Simulation summary

formula, symmetry, method, remark, result
CsNa₃F₄, "Pm3̄m, No. 221", PBEsol, -, mean high-frequency relative permittivity 2.082; isotropically averaged refractive index n(λ → ∞) 1.443; birefringence n∥ − n⊥ relative to the optic axis 0.000
InBN₂, "P4̄m2, No. 115", PBEsol, doubtful, mean high-frequency relative permittivity 8.268; isotropically averaged refractive index n(λ → ∞) 2.875
KSnP, P63mc, PBEsol, doubtful, mean high-frequency relative permittivity 9.188; lattice thermal conductivity (κxx + κyy + κzz)/3 at room temperature 3.935 W/mK; lattice contribution to the thermal conductivity normal to the c axis at room temperature 4.918 W/mK; c-axis lattice thermal conductivity at room temperature 1.967 W/mK; orientation-averaged phonon thermal conductivity at room temperature for isotopically pure material 4.058 W/mK; isotropically averaged refractive index n(λ → ∞) 3.031
BaCd₃F₈, "Pm3̄m, No. 221", PBEsol, -, mean high-frequency relative permittivity 2.779; isotropically averaged refractive index n(λ → ∞) 1.667; birefringence n∥ − n⊥ relative to the optic axis 0.000
Pb2HfTiO6, Pmm2, PBEsol, -, mean high-frequency relative permittivity 6.581; isotropically averaged refractive index n(λ → ∞) 2.565
Rb₃AgBr₄, "Pm3̄m, No. 221", PBE, -, mean high-frequency relative permittivity 3.172; isotropically averaged refractive index n(λ → ∞) 1.781; birefringence n∥ − n⊥ relative to the optic axis 0.000
AlGaF₆, "R3̄, No. 148", PBE, -, mean high-frequency relative permittivity 2.101; isotropically averaged refractive index n(λ → ∞) 1.450; birefringence n∥ − n⊥ relative to the optic axis 0.003
TaNb₃Ru₄Sb₄, "P4̄3m, No. 215", PBEsol, doubtful, mean high-frequency relative permittivity 21.76; isotropically averaged refractive index n(λ → ∞) 4.665